With r2SCAN+rVV10, we obtain for MoSi2-type Cr2Al a volume of the conventional unit cell (6 atoms) of 73.29 Å³ and a volume per atom of 12.22 Å³.
With MACE-MPA-0 (machine-learned potential), we obtain for Mo5Cr (space group C2/m, #12) a volume of the conventional unit cell (Z = 2) of 181.2 Å³.
With r2SCAN meta-GGA, we obtain for Zr3Ni6P5 (space group Pmmn, #59) a volume of the conventional unit cell of 368.8 Å³, a number of atoms in the cell of 28 and a volume per atom of 13.17 Å³.
Calculations on Li2MgSnSe4 (space group I-42m, #121) with r2SCAN+rVV10 yield a volume of the conventional unit cell (Z = 2) of 402.7 Å³ and a volume per atom of 25.17 Å³.